According to DFT-PBEsol, LiCu₂InTiSe₄ (#111) has a volume of the unit cell of 222.6 Å³ and a number of atoms in the cell of 9.
At the DFT-r2SCAN level, the calcium tin oxide Ca₂Sn₃O₈ (#12) shows a volume of the unit cell (26 atoms) of 360.4 Å³.
According to PET-OMAD-S (machine-learned potential), CaAg intermetallic (#63) has a volume of the unit cell of 205.7 Å³ and a number of formula units Z of 4.
At the TM level, V₂ReAl intermetallic (#131) shows a volume of the unit cell (Z = 2) of 109.4 Å³ and a volume per atom of 13.68 Å³.